First-principles data

Crystal, Symmetry, Method, Long-wave birefringence by independent particles, Long-wave refractive index by independent particles, lab value
CdSiP2, I-42d, "r2SCAN+rVV10 with independent particles and HSE06's gap, at long wavelengths", 0.044, 3.03, "size of the birefringence 0.05 (chalcopyrite, at 1000 nm), refractive index 3.414 (at 632.8 nm, in the basal plane, 300 K)"